Simulation summary

r²SCAN gives Nb<sub>3</sub>Mo<sub>3</sub>SnSi (R3) a Mo quadrupolar coupling constant C<sub>Q</sub> (absolute value) of 3.90 MHz, a Mo NQR frequency ν<sub>NQR</sub> (highest line) of 1.17 MHz, an electric field gradient (EFG) V<sub>zz</sub> at tin nuclei of 0.14 ×10²¹ V/m², an EFG asymmetry (Sn) of 0.00, an electric field gradient (EFG) V<sub>zz</sub> at silicon nuclei of 0.04 ×10²¹ V/m² and an EFG asymmetry (Si) of 0.00. r²SCAN gives Hf<sub>4</sub>CoGa (I422) a Co quadrupolar coupling constant C<sub>Q</sub> (absolute value) of 22.9 MHz, a Co NQR frequency ν<sub>NQR</sub> (highest line) of 4.90 MHz, an electric field gradient (EFG) V<sub>zz</sub> at gallium nuclei of 5.10 ×10²¹ V/m², an EFG asymmetry (Ga) of 0.00, a Ga quadrupolar coupling constant C<sub>Q</sub> (absolute value) of 21.1 MHz and a Ga NQR frequency ν<sub>NQR</sub> (highest line) of 10.5 MHz. r²SCAN predicts that Sr<sub>2</sub>Pd<sub>2</sub>Au (Immm) has a Pd quadrupolar coupling constant C<sub>Q</sub> (absolute value) of 221 MHz and a Pd NQR frequency ν<sub>NQR</sub> (highest line) of 63.6 MHz. r²SCAN predicts that Ca<sub>3</sub>InH<sub>2</sub> (Cmcm) has a H quadrupolar coupling constant C<sub>Q</sub> (absolute value) of 0.0033 MHz and a H NQR frequency ν<sub>NQR</sub> (highest line) of 0.0029 MHz.